{"formula": "Ba2Ti3O8", "sg": "C2/m", "case": "holes", "xc": "r2SCAN + SOC", "maximum S²σ/τ at room temperature [×10¹⁰ W/(m K² s)]": 16, "maximum S²σ/τ at 600 K [×10¹⁰ W/(m K² s)]": 29, "maximum S²σ/τ at 900 K [×10¹⁰ W/(m K² s)]": 34}
{"formula": "2H-AlP", "xc": "PET-OMAD-S+D3(BJ) (machine-learned potential)", "E_form [eV/atom]": -0.51, "experiment": "AlP (F-43m): formation enthalpy = -39.8 kcal/mol (298 K)"}
{"formula": "Ta3Mo2Ir", "sg": "#65", "xc": "r²SCAN", "E_form [eV/atom]": -0.42}
{"formula": "TaCoNiZn", "sg": "#216", "xc": "r²SCAN", "real relative permittivity (n² − k²) at 633 nm": 4.9, "imaginary part of the dielectric function at 633 nm": 35}
{"formula": "La2Ni2O5", "sg": "#84", "xc": "r2SCAN+U", "specific heat capacity at constant volume c_V (T = 298 K) [J/(g K)]": 0.376}
{"formula": "VW4CN4", "sg": "#156", "case": "neutral N-on-C antisite, 40-atom simulation cell, with respect to the elemental phases", "xc": "SG4", "remark": "doubtful: it includes the strain energy of another functional's geometry", "defect formation energy [eV]": 0.12}
{"formula": "Ti2CoIr2PdAl2", "sg": "#115", "xc": "r²SCAN", "Co-projected spin moment magnitude from a calculation with spin-orbit coupling [Bohr magnetons]": 1.60}
{"formula": "In4Ga2NPSb4", "sg": "#25", "xc": "HSE", "remark": "doubtful: the cell and its end members may not have kept one structure", "mixing energy relative to In6NPSb4 and Ga6NPSb4 in the Pmm2 structure [meV/atom]": 57.68}
{"formula": "orthorhombic CaZrO3", "xc": "r2SCAN shifted to the HSE06 gap", "optical absorption edge at 1 μm⁻¹ (direct transitions only) [eV]": 5.78, "calculated absorption onset energy minus bandgap [eV]": 0.14, "optical absorption edge at 10 μm⁻¹ (direct transitions only) [eV]": 6.00, "absorption coefficient at 589 nm from direct transitions [per μm]": 0.00, "ideal PCE at 0.5 μm absorber thickness (direct transitions only) [%]": 0.0}
{"formula": "NiPd2Bi4", "sg": "#12", "xc": "r²SCAN", "46 component of the elastic stiffness tensor in Voigt notation [GPa]": 13.8}
{"formula": "BiTaO4", "sg": "#30", "xc": "r²SCAN", "E_above_hull [meV/atom]": 61, "cohesive energy of the solid [eV/atom]": 5.97, "crystal density [g/cm3]": 9.16, "ΔE_f with SOC [eV/atom]": -2.276, "experiment": "BiTaO4 (phase not stated): density = 9.149 g/cm³ (from XRD lattice parameters)"}
{"formula": "NiGe4", "sg": "#152", "xc": "r²SCAN", "total magnetic moment per atom [μB/atom]": 0.00}
{"formula": "wurtz-stannite AgCd2GaSe4", "xc": "r2SCAN and r2SCAN+rVV10", "highest longitudinal-optic (LO) polar mode frequency [cm^-1]": 260}
{"formula": "Ba6Y2W3O18", "sg": "#166", "case": "(01-12) facet, outermost layer Y, subsurface BaO, from the bulk band edges", "xc": "HSE", "surface electron affinity [eV]": -0.15}
{"formula": "CuTiS2", "sg": "#11", "xc": "r2SCAN+rVV10", "E_form [eV/atom]": -1.11}
{"formula": "Mn3CoGe", "sg": "#198", "xc": "r²SCAN", "crystal density [g/cm3]": 7.33, "energy above the lowest-energy combination of other phases [meV/atom]": 65, "cohesive energy of the solid [eV/atom]": 3.81, "density of states at the Fermi level [per eV per atom]": 0.32}
{"formula": "Ba2HOBr", "sg": "#156", "xc": "r2SCAN+rVV10", "remark": "without LO-TO splitting", "highest phonon wavenumber at q = 0 (without LO–TO splitting) [cm^-1]": 891}
{"formula": "Sn2AsP", "sg": "#38", "xc": "r²SCAN", "remark": "metallic, and in good metals electrons carry most of the heat", "B/G ratio": 1.67, "longitudinal sound velocity v_L [km s⁻¹]": 4.32, "transverse acoustic velocity [km s⁻¹]": 2.49, "mean sound speed [km s⁻¹]": 2.77, "T_Debye [K]": 287, "minimum lattice thermal conductivity κ_min [W m-1 K-1]": 0.63}
{"formula": "ReTiMoS6", "sg": "#156", "xc": "r2SCAN+rVV10", "DOS near E_F (about ±0.2 eV) [states/eV per atom]": 0.363, "largest atomic spin magnetic moment [Bohr magnetons]": 0.384}
{"formula": "Hf2FeGa", "sg": "#123", "xc": "r²SCAN", "total magnetic moment per atom [μB/atom]": 0.00}
{"formula": "Ti6O", "sg": "#163", "xc": "r²SCAN", "E_form [eV/atom]": -0.89}
{"formula": "C5H4ClGeNOS", "sg": "#14", "xc": "r2SCAN+rVV10 shifted to the HSE06 gap", "real part of the refractive index for E ∥ b at 589 nm": 2.01, "refractive index n for 589 nm light polarised at 48° to the c axis": 2.01, "RI at 589 nm (vibration direction 36° from a)": 2.08}
{"formula": "Ba2LaAu", "sg": "#99", "xc": "r²SCAN", "Im ε_inter at ħω = 0.5 eV": 34, "Im ε_inter at ħω = 0.75 eV": 37, "Im ε_inter at ħω = 1 eV": 36, "Im ε_inter at ħω = 1.25 eV": 25, "Im ε_inter at ħω = 1.5 eV": 19, "Im ε_inter at ħω = 2 eV": 12}
{"formula": "Y4SiTeS2", "sg": "P2/m", "xc": "r²SCAN", "average volume per atom [Å³/atom]": 24.3}